Simulation summary

Crystal & Space group & Functional & Remark & Result \\
\hline
GeO2 (germanium oxide) & P-31m & r2SCAN meta-GGA & - & volume of the unit cell 82.17 Å³; number of atoms in the cell 9 \\
Ba2AgMg & Amm2 & MS-PBEl & - & volume of the unit cell 333.1 Å³; number of formula units Z 2 \\
MgZn2HgSe4 & Pmm2 & GGA-PBE & - & volume of the unit cell 208.6 Å³; number of atoms in the cell 8 \\
Li2TlReBr8 & P-1 & r2SCAN+rVV10 & - & volume of the unit cell (12 atoms) 336.0 Å³ \\
Mn5Si2 & Ibam & r2SCAN meta-GGA & - & volume of the unit cell 361.2 Å³; number of atoms in the cell 28; volume per atom 12.90 Å³ \\
LiMgWPd9 & I4/mmm & r2SCAN+SOC & - & volume of the unit cell 713.1 Å³; number of formula units Z 4; volume per atom 14.86 Å³ \\
Mg2GeTe4 & I-42m & HSE06 hybrid DFT & - & volume of the unit cell (Z = 2) 493.2 Å³ \\
PdSnS4 & C2/m & rVV10 & - & volume of the unit cell (12 atoms) 255.4 Å³ \\
Ta2CSi & Pmc21 & PET-MAD-S 1.6 (machine-learned potential) & - & volume of the unit cell 114.4 Å³; number of atoms in the cell 8; volume per atom 14.30 Å³ \\
ScIn2YN4 & P3m1 & r2SCAN meta-GGA & - & volume of the unit cell 126.6 Å³; number of atoms in the cell 8 \\
Fe2CoPd & Cmmm & PET-OMat-S (machine-learned potential) & - & volume of the unit cell 203.6 Å³; number of atoms in the cell 16 \\
BaPdPbSi2 & I4mm & DFT-LDA & - & volume of the unit cell 221.3 Å³; number of formula units Z 2; volume per atom 22.13 Å³ \\
Re3Cl13 & P1 & r2SCAN+rVV10 & - & volume of the unit cell 388.5 Å³; number of atoms in the cell 16 \\
ordered Ba0.5Sr0.5ZrO3 & P4/mmm & TPSS & - & volume of the unit cell 146.9 Å³; number of atoms in the cell 10 \\
VWO5 & I4mm & r2SCAN meta-GGA & - & volume of the unit cell (Z = 2) 230.0 Å³; volume per atom 16.43 Å³ \\
AcPO & Cmcm & r2SCAN meta-GGA & - & volume of the unit cell 250.7 Å³; number of formula units Z 4; volume per atom 20.89 Å³ \\
B4 zinc(II) oxide & - & r2SCAN meta-GGA & - & volume of the unit cell 47.44 Å³; number of formula units Z 2 \\
MgBi2Te4 & R-3m & r2SCAN+rVV10+SOC & - & volume of the unit cell (hexagonal axes, Z = 3) 680.8 Å³; volume per atom 32.42 Å³ \\
K3AgGe4 & Pmmn & r2SCAN meta-GGA & - & volume of the unit cell 489.6 Å³; number of formula units Z 2 \\
TaSnS4 & P-6m2 & r2SCAN+D3(BJ) & - & volume of the unit cell 125.8 Å³; number of formula units Z 1 \\
Ru3Al5 & P2/m & PET-MAD-S 1.6 (machine-learned potential) & - & volume of the unit cell 122.8 Å³; number of atoms in the cell 8; volume per atom 15.35 Å³ \\
MoNbSi & P3m1 & GGA-PBEsol & - & volume of the unit cell (3 atoms) 48.41 Å³; volume per atom 16.14 Å³ \\
Nb3SiB & Cmcm & r2SCAN meta-GGA & - & volume of the unit cell 298.2 Å³; number of atoms in the cell 20; volume per atom 14.91 Å³ \\
ordered Zr0.5Ti0.5NbN2 & P3m1 & GGA-PBEsol & - & volume of the unit cell 83.84 Å³; number of atoms in the cell 8 \\
CaYPt4Zn2 & P-6m2 & N12 & - & volume of the unit cell (Z = 1) 147.7 Å³; volume per atom 18.46 Å³ \\
CaSn2S3 & P-3m1 & PET-MAD-S 1.6 (machine-learned potential) & - & volume of the unit cell (Z = 1) 146.8 Å³ \\
Al2SbAs & I-42d & HSE06+D3 & - & volume of the unit cell 399.0 Å³; number of formula units Z 4 \\
PbSO3 & P21/m & GGA-PBEsol & - & volume of the unit cell 144.8 Å³; number of atoms in the cell 10 \\
TiNb2MoN4 & P3m1 & GGA-PBEsol & - & volume of the unit cell (Z = 1) 81.27 Å³; volume per atom 10.16 Å³ \\
Mo3Ni2Si10 & I4/mmm & PET-OMat-S (machine-learned potential) & - & volume of the unit cell (Z = 2) 439.5 Å³ \\
MnOF & P41212 & GGA-PBEsol & not the ground state & volume of the unit cell (Z = 4) 126.9 Å³ \\
Li3AgBr4 & I-42m & DFT-LDA & - & volume of the unit cell (16 atoms) 385.8 Å³; volume per atom 24.11 Å³ \\